| Formula | Space group | Method | Result |
|---|---|---|---|
| Ti2SiGe3 | No. 5 | DFT-PBEsol | unit cell volume (12 atoms) 180.8 Å³ |
| ZrTi2Te4 | No. 12 | DFT-PBEsol | volume of the unit cell (Z = 2) 340.7 Å³ |
| EuGdAlO4 | I4mm | DFT-r2SCAN | unit cell volume (Z = 2) 166.6 Å³ |
| Ca3Bi2O | No. 63 | r2SCAN+rVV10 | unit cell volume (24 atoms) 631.7 Å³ |
| NbCuZn | No. 63 | DFT-PBEsol | unit cell volume 170.5 Å³; number of atoms in the cell 12 |
| RuRhCdSn | No. 216 | SOGGA11 | unit cell volume (Z = 4) 270.4 Å³ |
| Y6In2O | No. 225 | MACE-MPA-0 (machine-learned potential) | unit cell volume (36 atoms) 931.9 Å³ |
| C18H10Cl2O2 | No. 2 | r2SCAN+rVV10 | cell volume 673.3 Å³; number of atoms in the cell 64 |
| Al3InN2As2 | No. 156 | DFT-PBE | unit cell volume 143.2 Å³; number of atoms in the cell 8; volume per atom 17.91 Å³ |
| CaGaN | No. 129 | DFT-r2SCAN | cell volume V 95.22 Å³; number of formula units Z 2 |
| CuAl3 | No. 15 | DFT-r2SCAN | unit cell volume 235.0 Å³; number of formula units Z 4 |
| Na7Bi2Nb5O21 | No. 148 | DFT-r2SCAN | unit cell volume (hexagonal axes) 2776 Å³; number of atoms in the cell 210 |
| Li2ZnGe | No. 216 | r2SCAN+D4 | volume of the conventional unit cell 224.2 Å³; number of formula units Z 4; volume per atom 14.01 Å³ |
| Ca2Bi3 | Immm | DFT-HSE06 | cell volume 323.5 Å³; number of formula units Z 2; volume per atom 32.35 Å³ |
| SrAu3Al2 | P6/mmm | PBEsol+D3(BJ) | unit cell volume (6 atoms) 115.3 Å³ |
| Ti8C3N | No. 166 | DFT-r2SCAN | unit cell volume (hexagonal axes) 473.4 Å³; number of formula units Z 3 |